First-principles data

Formula; Symmetry; Method; Result
CaPb3Cu4As4F4; I4mm, #107; GGA-PBEsol; "cell volume V 554.5 Å³; number of atoms in the cell 32; volume per atom 17.33 Å³"
Tl2CdSnTe4; I-42m, #121; HSE06+D3; cell volume V (Z = 2) 489.4 Å³
Bi2Sb2Se3Te3; P2/m; LDA; "cell volume V 293.4 Å³; number of atoms in the cell 10"
Pb4Bi2O7; Fmm2, #42; r²SCAN+rVV10; "cell volume V 1002 Å³; number of formula units Z 4"
Pt2PdNiGe4; Pm, #6; vdW-DF-cx; "cell volume V 126.1 Å³; number of formula units Z 1; volume per atom 15.76 Å³"
InAl2Sb3; Cc, #9; r²SCAN+rVV10; cell volume V (24 atoms) 739.7 Å³
Ti2TaNbC4; P4/mmm, #123; MACE-MPA-0 (machine-learned potential); "cell volume V 85.93 Å³; number of atoms in the cell 8"
BaCu2; Fd-3m, #227; r²SCAN; "cell volume V 505.2 Å³; number of formula units Z 8"